Computed values

With r2SCAN, we obtain for ZrTiSn2Se2 (space group No. 99) a volume of the conventional unit cell of 127.5 Å³ and a number of atoms in the cell of 6. With r2SCAN, we obtain for VNiSb2 (space group No. 51) a volume of the conventional unit cell (8 atoms) of 151.8 Å³. With r2SCAN, we obtain for RbInO2 (space group No. 160) a volume of the conventional unit cell (hexagonal axes, Z = 3) of 187.8 Å³. Calculations on Ni3RuSi8 (space group Pm-3m) with GFN1-xTB (tight binding) yield a volume of the conventional unit cell of 181.6 Å³, a number of atoms in the cell of 12 and a volume per atom of 15.14 Å³. Calculations on germanium carbide (space group No. 136) with PBEsol+D3(BJ) yield a volume of the conventional unit cell of 100.2 Å³ and a number of atoms in the cell of 8. With PET-OMAD-S (machine-learned potential), we obtain for In2Al2AsSb3 (space group No. 115) a volume of the conventional unit cell of 241.4 Å³ and a number of formula units Z of 1. With r2SCAN, we obtain for ScMo5 (space group P4/mmm) a volume of the conventional unit cell of 98.57 Å³ and a number of formula units Z of 1. Calculations on RbO (space group No. 71) with PBEsol yield a volume of the conventional unit cell (8 atoms) of 173.5 Å³ and a volume per atom of 21.68 Å³.